Compound  Space group  Theory  Result  measured
hcp Ag  P6$_3$/mmc, No. 194  r2SCAN  S$_{vib}$ at 50 K 6.7 J/(mol K); S$_{vib}$ at 100 K 18.4 J/(mol K); S$_{vib}$ at 200 K 33.9 J/(mol K); S$_{vib}$ at 298 K 43.5 J/(mol K); S$_{vib}$ at 600 K 60.7 J/(mol K); S$_{vib}$ at 1000 K 73.4 J/(mol K)  Ag (native silver, Fm-3m): standard entropy = 42.55 J/(mol K) (298 K)
BaPd6Si4  P-6m2  r2SCAN  energy above hull (E$_{hull}$) 69 meV atom⁻¹; energy of cohesion 4.77 eV per atom; D(E$_F$) 0.35 per eV per atom; unrenormalised electronic heat capacity coefficient 9.0 mJ/(mol K²); D$_{calc}$ 8.26 g/cm³  -